{"compound": "MgZn2Al2", "space_group": "I4/mmm", "system": "(100) surface, 7.7 Å film", "method": "LDA", "remark": "doubtful", "density of states within about 0.2 eV of the Fermi level [states/eV per atom]": 0.406}
{"compound": "hexagonal Pt₂Si₃", "space_group": "P6₃/mmc, hexagonal", "system": "+2% biaxial strain in the (10-10) plane", "method": "HSE", "density of states within about 0.2 eV of the Fermi level [states/eV per atom]": 0.221}